* monoclinic HfO2 (space group P2_1/c), hydrogen interstitial neighboring the nitrogen interstitial: HSE06 (remark: the host may rearrange around H_i–N_i(-4); H_i–N_i(-4) may not be converged; H_i–N_i can rearrange into a lower defect) defect magnetic moment μ in the q = -4 state 0 μB